According to DFT-HSE06, Mo5Ag2 (space group I4/mmm) (remark: doubtful: the cell's symmetry or starting geometry may have kept it from a lower structure) has an electronic density of states near the Fermi level (within about 0.4 eV) of 0.646 states/eV per atom.
At the DFT-r2SCAN level, interstitial Cu in amorphous Si3N4 (mean over sites, Fermi level at the valence band's top, against fcc Cu) (remark: the same calculation in HSE06 failed its lab check in oxides; a learned potential made the glass) shows a defect formation energy (q = +2) of 0.74 eV, a defect formation energy (q = +1) of 0.33 eV, a defect formation energy (q = 0) of 2.34 eV and a defect formation energy (q = -1) of 4.14 eV.